Calculated properties

formula; space group; functional; result
AlGaP₂; R3m; DFT-PBE; "unit-cell volume (hexagonal axes) 250.4 Å³; number of formula units Z 3; volume per atom 20.86 Å³"
ordered In₀.₅Ga₀.₅Se; I4/mcm; DFT-r2SCAN; "unit-cell volume 417.5 Å³; number of atoms in the cell 16"
Cd₂OTe; Pnma; PBE0-1/3; "unit-cell volume 361.7 Å³; number of atoms in the cell 16; volume per atom 22.61 Å³"
ScAlGe; P21/m; r2SCAN+SOC; unit-cell volume (Z = 2) 107.2 Å³
AgKBr₂; P-3m1; DFT-PBEsol; unit-cell volume (4 atoms) 112.2 Å³
spinel Cr₂ZnS₄; Fd-3m; RPBE; "unit-cell volume 1039 Å³; number of atoms in the cell 56"
PtNiAsI; P3m1; DFT-PBEsol; "unit-cell volume (4 atoms) 75.59 Å³; volume per atom 18.90 Å³"
SnHg₃Li₃; Cmmm; r2SCAN+rVV10; "unit-cell volume 542.1 Å³; number of atoms in the cell 28; volume per atom 19.36 Å³"
Ag₃Mg₂Sr; Cmmm; DFT-r2SCAN; "unit-cell volume 274.6 Å³; number of atoms in the cell 12; volume per atom 22.88 Å³"
IrRh₆Mn; P4/mmm; DFT-r2SCAN; "unit-cell volume 110.3 Å³; number of formula units Z 1"
In₃Ga₂P₃Bi₂; R3m; DFT-r2SCAN; unit-cell volume (hexagonal axes, Z = 3) 849.4 Å³
La₂Cd₂Sb₂N; I4/mmm; DFT-r2SCAN; unit-cell volume (Z = 2) 363.5 Å³
In4BrClI2; Cm; DFT-PBEsol; "unit-cell volume 513.2 Å³; number of formula units Z 2; volume per atom 32.07 Å³"
Pd2Te3; R-3m; DFT (LDA); unit-cell volume (hexagonal axes, Z = 6) 688.2 Å³
Ti₃NbSi₂Ge₂; Pmmm; DFT (LDA); "unit-cell volume 118.8 Å³; number of atoms in the cell 8; volume per atom 14.85 Å³"
Pd₂Nb; Immm; rev-vdW-DF2; "unit-cell volume (Z = 2) 93.92 Å³; volume per atom 15.65 Å³"